Simulation summary

Measurements on MnBr2 (P-3m1) find a bulk modulus of 18.7 GPa. According to r2SCAN+U+rVV10, MnBr2 [R-3m] has a K0 of 22 GPa.
According to r2SCAN+rVV10, C6H14N4O6Zn [P-1, #2] has a shortest N–H distance of 1.01 Å, a shortest C–H distance of 1.09 Å, a shortest C–O distance of 1.24 Å and a shortest Zn–O distance of 1.96 Å.